[r²SCAN+U] Sr4Sn3VO12 (space group Fmmm): electron mass (along c) = 3.2 m_e, electron mass (along b) = 3.4 m_e, electron mass (along a) = 7.9 m_e
[r2SCAN meta-GGA] CaCdP2O7 (space group P-1): electron mass (at 16° from [01−1]) = 0.49 m_e, electron mass (at 13° from a) = 0.50 m_e, electron mass (at 19° from [011]) = 0.63 m_e
[r²SCAN+U+rVV10] RbTi2Br6 (space group C2/m): electron mass (along b) = 2.8 m_e, electron mass (along a) = 2.9 m_e
[r²SCAN+rVV10] RbNdHgTe3 (space group Cmcm): electron mass (along a) = 0.20 m_e, electron mass (along c) = 0.31 m_e, electron mass (along b) = 0.36 m_e
[r²SCAN+rVV10] Ba2YInSe5 (space group Cmc21): electron mass (along a) = 0.18 m_e, electron mass (along c) = 0.28 m_e, electron mass (along b) = 0.51 m_e
[r²SCAN+rVV10] C32H34N4O10 (space group P-1): electron mass (at 2° from a) = 4.4 m_e
[r²SCAN+rVV10] K2Hg2Te2S (space group C2/m): electron mass (along b) = 0.16 m_e, electron mass (normal to the bc plane) = 0.22 m_e, electron mass (along c) = 2.5 m_e
[r²SCAN+U+rVV10] RbPbCrCl6 (space group P312): electron mass (in the ab plane) = 16 m_e, electron mass (along c) = 13 m_e
[r²SCAN+rVV10] ordered Na0.5Li0.5SrBr3 (space group R3): electron mass (in the ab plane) = 0.35 m_e, electron mass (along c) = 0.37 m_e
[r²SCAN+U+rVV10] TlCaMnBr6 (space group P-3): electron mass (in the ab plane) = 5.0 m_e, electron mass (along c) = 2.5 m_e
[r²SCAN+U] Sc2VO5 (space group C2): electron mass (along b) = 45 m_e
[r²SCAN+rVV10] In2PoS4 (space group I4/m): electron mass (in the ab plane) = 0.37 m_e, electron mass (along c) = 0.31 m_e
[r²SCAN+rVV10] C14H8N6O2 (space group P21/c): electron mass (at 2° from the normal to the bc plane) = 3.6 m_e, electron mass (along b) = 12 m_e, electron mass (at 2° from c) = 16 m_e
[r²SCAN+rVV10] CsTlPdBr4 (space group Pmmm): electron mass (along b) = 0.55 m_e, electron mass (along c) = 0.83 m_e, electron mass (along a) = 8.1 m_e
[r²SCAN+rVV10] UBr2Cl2 (space group C2/m): electron mass (along b) = 4.0 m_e, electron mass (along a) = 8.5 m_e
[r2SCAN meta-GGA] HfS2 (space group P21/m): electron mass (at 4° from c) = 0.19 m_e, electron mass (along b) = 1.2 m_e, electron mass (at 4° from the normal to the bc plane) = 1.2 m_e
[r²SCAN+rVV10] C6H12Ga4O18P6 (space group P-1): electron mass (at 27° from [011]) = 0.65 m_e, electron mass (at 29° from a) = 0.80 m_e, electron mass (at 18° from [1−11]) = 1.1 m_e
[r2SCAN meta-GGA] K3Ca2BiO6 (space group C2/m): electron mass (at 7° from a) = 0.57 m_e, electron mass (along b) = 0.62 m_e, electron mass (at 7° from the normal to the ab plane) = 0.74 m_e
[r2SCAN meta-GGA] Rb3CuHg2F9 (space group C2/m): electron mass (along b) = 0.95 m_e, electron mass (at 26° from c) = 1.3 m_e, electron mass (at 9° from [101]) = 5.0 m_e
[r2SCAN meta-GGA] RaBi2O6 (space group P-31m): electron mass (in the ab plane) = 0.40 m_e, electron mass (along c) = 0.54 m_e
[r²SCAN+U] MnV3O9 (space group C2/c): electron mass (along b) = 11 m_e, electron mass (at 4° from c) = 13 m_e, electron mass (at 4° from the normal to the bc plane) = 45 m_e
[r²SCAN+rVV10] NaLiPaBr6 (space group P-31c): electron mass (in the ab plane) = 42 m_e, electron mass (along c) = 43 m_e
[r²SCAN+rVV10] Np(HPO3)2 (space group C2/m): electron mass (along b) = 3.3 m_e
[r²SCAN+rVV10] Fr4RuO4 (space group I4/m): electron mass (in the ab plane) = 12 m_e